Computed values

Calculations on Pt5AlSn (P4/mmm) with DFT (LDA) yield a cell volume (Z = 1) of 112.8 Å³ and a volume per atom of 16.12 Å³. With MACE-MPA-0 (machine-learned potential), we obtain for CoNi2Pd (P4/mmm) a unit cell volume of 48.93 Å³ and a number of atoms in the cell of 4.